DFT results

We ran GGA-PBEsol on ScAlAs2 in P3m1 (remark: doubtful) and found that its hole effective mass (harmonic mean over directions) is 2.088 m0.